Computed values

We ran DFT-r2SCAN on Li3Ni4Ge4 (I-43m) and found that its states at the Fermi level per eV per atom of its element (Ni 3d) is 0.40, its states at the Fermi level per eV per atom of its element (Ge 4s) is 0.035 and its states at the Fermi level per eV per atom of its element (Ge 4p) is 0.44.

When BiFeIO₆ (P3̄1c, No. 163) is calculated with DFT-HSE06, the theoretical least direct gap is 1.40 eV and the theoretical band gap with spin-orbit coupling is 1.02 eV.

We ran DFT-PBEsol on Ca₂OS (Pmmn, No. 59) and found that its density is 2.850 g/cm³, its mean distance to the nearest neighbour is 2.392 Å, its lattice constant a is 3.794 Å, its lattice constant b is 4.535 Å, its lattice constant c is 8.683 Å and its mean distance from the Ca site to its first shell of neighbours is 2.282 Å.

We ran r2SCAN with HSE06 band edges on TaC deposited on InAlP₂(001) (remark: this method failed a lab check: a barrier's change between two contacts on one III–V crystal; this method failed a lab check: a barrier's change between two nitrides or other such compounds on Si or Ge) and found that its electron barrier is 0.92 eV and its hole barrier is 1.31 eV.

When β-triniobium octabromide is calculated with r2SCAN+rVV10, the lattice constant a is 7.087 Å and the lattice constant c is 39.099 Å. In the lab, it shows a = 7.08, c = 38.975 Å (β).

We ran DFT-r2SCAN on Ba4AmRu3O12 (C2/m) and found that its sizes of spin moments (with spin-orbit coupling, Am) is 4.54 μB.

When CoPt3 (Pm-3m) is calculated with DFT-r2SCAN, the density is 18.44 g/cm³, the energy above competing phases is -3 meV/atom, the cohesive energy is 5.58 eV/atom and the states at Fermi level is 0.79 per eV per atom.

We ran r2SCAN with spin–orbit coupling on valence-band holes in calcium hexafluoroarsenate (P4̄m2, No. 115) (remark: The holes are so heavy that they may hop rather than move in bands, which the calculation assumes) and found that its Seebeck coefficient at 300 K (doping 1e+18 per cm³) is 772 μV/K, its Seebeck coefficient at 300 K (doping 1e+19 per cm³) is 573 μV/K, its Seebeck coefficient at 300 K (doping 1e+20 per cm³) is 376 μV/K and its Seebeck coefficient at 300 K (doping 1e+21 per cm³) is 186 μV/K.

When Ca₃LaAu₂ intermetallic (Pmc2₁, No. 26) is calculated with DFT-r2SCAN, the bulk modulus is 34 GPa.

When Sr3PtIn3Ge2 (P-62m) is calculated with DFT-r2SCAN, the width of hyperbolic range is 0.00 eV and the mean interband ε2 from 800 to 2500 nm is 22.

We ran r2SCAN with spin–orbit coupling on valence-band holes in Sr₂MgTeO₆ (C2/m, No. 12) and found that its highest power factor over relaxation time (300 K) is 28 ×10¹⁰ W/(m K² s), its highest power factor over relaxation time (600 K) is 51 ×10¹⁰ W/(m K² s) and its highest power factor over relaxation time (900 K) is 60 ×10¹⁰ W/(m K² s).

When the point defect B_Si in Ca₃SiO (Imma, No. 74) is calculated with r2SCAN with HSE06 band edges, the unpaired electrons (charge 0) is 1 and the unpaired electrons (charge -1) is 0.00.

When zirconium chromium silicide (ZrCrSi) (Pnma, No. 62) is calculated with DFT-r2SCAN, the field gradient Vzz (Zr) is -0.98 ×10²¹ V/m², the field gradient's asymmetry (Zr) is 0.46, the quadrupole coupling size (Zr) is 4.15 MHz, the highest NQR line (Zr) is 1.20 MHz, the field gradient Vzz (Cr) is 1.25 ×10²¹ V/m² and the field gradient's asymmetry (Cr) is 0.29.

We ran DFT-HSE06 on the point defect Va_Ge in Ge₂ON₂ (Cmc2₁, No. 36) and found that its transition level above valence band (-2/-4) is 4.26 eV and its transition level below conduction band (-2/-4) is 0.17 eV.

When bismuth cobalt osmium oxide (BiCoOsO₆) (P312, No. 149) is calculated with r2SCAN+U, the states at Fermi level with spin-orbit coupling is 0.28 per eV per atom.

When RhTiTe4 (C2/m) is calculated with r2SCAN+rVV10, the theoretical layer band gap is 0.00 eV.

When the MgF₂(110) [P4₂/mnm]/TlCl(110) [Pm3̄m] interface is calculated with r2SCAN+rVV10 with HSE06 band edges, the valence offset (film less substrate) is -4.05 eV and the conduction offset (film less substrate) is 3.32 eV.

When the point defect Mn_Ru in C54 RuAl₂ (12.5% Mn doping) is calculated with DFT-PBEsol, the theoretical gap between filled and empty levels is 0.000 eV.

When ScZrW₄ intermetallic (F4̄3m, No. 216) is calculated with vdW-DF3-opt2 (remark: without LO-TO splitting), the highest zone-center phonon frequency is 258 cm-1.

When cobalt ruthenium indium nitride (Co₂RuInN) (P4/mmm, No. 123) is calculated with r2SCAN with spin–orbit coupling, the magnetic anisotropy constant is -2.35 MJ/m³ and the magnetic anisotropy energy is -0.44 meV per magnetic atom.

We ran DFT-r2SCAN on Ag₅AuZn₆ intermetallic (Cmmm, No. 65) and found that its volume is 16 Å³/atom.

When Ca(H2PO4)2·H2O (P-1) is calculated with r2SCAN+rVV10, the energy above hull is 0.0 meV/atom, the cohesive energy is 4.66 eV/atom and the density is 2.29 g/cm³. In experiments on it, the density is 2.22 g/cm³ (triclinic, 291 K, relative density).

When ruthenium silicide (Ru₅Si₃) (Pbam, No. 55) is calculated with DFT-r2SCAN, the density is 9.52 g/cm³, the energy above competing phases is 38 meV/atom, the cohesive energy is 6.14 eV/atom and the states at Fermi level is 0.66 per eV per atom.

We ran r2SCAN with HSE06 band edges on the point defect Sb_Sn in gallium tin oxide (Ga₄SnO₇) (Pmn2₁, No. 31) (remark: further charges may be stable) and found that its transition level above valence band (+1/0) is 2.66 eV and its transition level below conduction band (+1/0) is 1.24 eV.